Computed values

## MoSi2-type OsAl2
r2SCAN results
S_vib at 50 K: 3.3 J/(mol K)
S_vib at 100 K: 15.3 J/(mol K)
S_vib at 200 K: 44.4 J/(mol K)
S_vib at 298 K: 68.1 J/(mol K)
S_vib at 600 K: 116.1 J/(mol K)
S_vib at 1000 K: 153.3 J/(mol K)